DFT results

- Li$_2$CoP$_2$O$_7$ (C2/c): r2SCAN+U shifted to the HSE06 gap refractive index n along [010] at λ = 589 nm 1.58, n(589 nm) at 14° from c 1.58, refractive index for 589 nm light polarised at an angle of 10° to the a-axis 1.59
- RbAs$_4$F$_{13}$ (I$\bar{4}$): r2SCAN shifted to the HSE06 gap ordinary index n$_o$ at 589 nm (E ⊥ c) 1.55, refractive index for 589 nm light polarised parallel to the c-axis 1.58
- poitevinite (CuSO$_4$·H$_2$O): r2SCAN shifted to the HSE06 gap n(589 nm) at 40° from the b axis 1.64, n(589 nm) at 11° from c 1.69, refractive index for 589 nm light polarised at an angle of 24° to the a-axis 1.73
- CsPuTe₃Zn (Cmcm): r2SCAN+rVV10 shifted to the HSE06 gap refractive index along the a axis at 589 nm 3.14, refractive index n along [010] at λ = 589 nm 2.50, refractive index for 589 nm light polarised parallel to the c-axis 2.94
- C$_{13}$H$_8$F$_2$O (C2/c): r2SCAN+rVV10 shifted to the HSE06 gap refractive index for 589 nm light polarised parallel to the c-axis 1.56, refractive index n along [010] at λ = 589 nm 1.91, refractive index at 589 nm normal to the bc plane 2.03
- TlDyIn2Cl6 (R3): r2SCAN+rVV10 shifted to the HSE06 gap ordinary index n$_o$ at 589 nm (E ⊥ c) 2.08, refractive index for 589 nm light polarised parallel to the c-axis 2.13
- NdMoReO$_8$ (P2$_1$/c): r2SCAN shifted to the HSE06 gap refractive index for 589 nm light polarised at an angle of 8° to the a-axis 1.95, refractive index n along [010] at λ = 589 nm 1.96, refractive index at 589 nm for light polarized nearly perpendicular to the ab plane 1.97
- K$_2$PbP$_4$O$_{12}$ (I$\bar{4}$): r2SCAN shifted to the HSE06 gap ordinary index n$_o$ at 589 nm (E ⊥ c) 1.64, refractive index for 589 nm light polarised parallel to the c-axis 1.66
- KLiSbCl$_6$ (P$\bar{3}$1c): r2SCAN+rVV10 shifted to the HSE06 gap ordinary index n$_o$ at 589 nm (E ⊥ c) 1.91, refractive index for 589 nm light polarised parallel to the c-axis 1.86
- Fe$_3$(O$_2$)$_4$(PO$_4$)$_2$ (P$\bar{1}$): r2SCAN+U+rVV10 shifted to the HSE06 gap n(589 nm) at 21° from c 1.67, refractive index for 589 nm light polarised at an angle of 15° to the a-axis 1.69, n(589 nm) at 42° from the b axis 1.89
- MnNb$_3$(PO$_4$)$_6$ (P1): r2SCAN+U shifted to the HSE06 gap n(589 nm) at 55° from c 1.80, n(589 nm) at 37° from the b axis 1.81, refractive index for 589 nm light polarised at an angle of 25° to the a-axis 1.83
- CrNbO$_4$ (C2/m): r2SCAN+U shifted to the HSE06 gap n(589 nm) at 5° from c 2.11, refractive index for 589 nm light polarised at an angle of 40° to the a-axis 2.25, n(589 nm) at 30° from the b axis 2.26
- Cr₂Na₂S₆U (C2/m): r2SCAN shifted to the HSE06 gap refractive index along c* at a wavelength of 589 nm 2.28, refractive index n along [010] at λ = 589 nm 2.75, refractive index along the a axis at 589 nm 2.93
- RbAg$_2$Br$_3$ (Cmcm): r2SCAN+rVV10 shifted to the HSE06 gap refractive index along the a axis at 589 nm 1.93, refractive index n along [010] at λ = 589 nm 1.97, refractive index for 589 nm light polarised parallel to the c-axis 1.92
- Sr$_2$YCu$_2$MnO$_7$ (Ima2): r2SCAN+U shifted to the HSE06 gap refractive index along the a axis at 589 nm 2.30, refractive index n along [010] at λ = 589 nm 2.84, refractive index for 589 nm light polarised parallel to the c-axis 2.93
- PbCrOsO$_6$ (P312): r2SCAN shifted to the HSE06 gap ordinary index n$_o$ at 589 nm (E ⊥ c) 1.54, refractive index for 589 nm light polarised parallel to the c-axis 3.29
- AgSb(SO$_4$)$_2$ (R$\bar{3}$): r2SCAN shifted to the HSE06 gap ordinary index n$_o$ at 589 nm (E ⊥ c) 1.93, refractive index for 589 nm light polarised parallel to the c-axis 1.96
- Li2TaNbO6 (P4mm): r2SCAN shifted to the HSE06 gap ordinary index n$_o$ at 589 nm (E ⊥ c) 2.03, refractive index for 589 nm light polarised parallel to the c-axis 2.05
- K$_3$Cu$_2$Cl$_9$ (P$\bar{3}$m1): r2SCAN shifted to the HSE06 gap ordinary index n$_o$ at 589 nm (E ⊥ c) 2.81, refractive index for 589 nm light polarised parallel to the c-axis 2.95
- C$_{16}$H$_{13}$F$_6$N$_5$O (P1): r2SCAN+rVV10 shifted to the HSE06 gap refractive index for 589 nm light polarised at an angle of 26° to the a-axis 1.60, n(589 nm) at 22° from the b axis 1.68, n(589 nm) at 38° from c 1.78
- BaCa(SO4)2 (P-3m1): r2SCAN shifted to the HSE06 gap ordinary index n$_o$ at 589 nm (E ⊥ c) 1.57, refractive index for 589 nm light polarised parallel to the c-axis 1.59
- Ca3SmSb3 (Cc): r2SCAN+rVV10 shifted to the HSE06 gap refractive index for 589 nm light polarised at an angle of 56° to the a-axis 3.80, refractive index n along [010] at λ = 589 nm 3.97, n(589 nm) at 21° from c 3.84
- K$_3$Ag$_3$Sb$_2$ (R$\bar{3}$m): r2SCAN+rVV10 shifted to the HSE06 gap ordinary index n$_o$ at 589 nm (E ⊥ c) 3.91, refractive index for 589 nm light polarised parallel to the c-axis 3.96
- C3H9B3Cl9N3Si3 (R3c): r2SCAN+rVV10 shifted to the HSE06 gap ordinary index n$_o$ at 589 nm (E ⊥ c) 1.71, refractive index for 589 nm light polarised parallel to the c-axis 1.63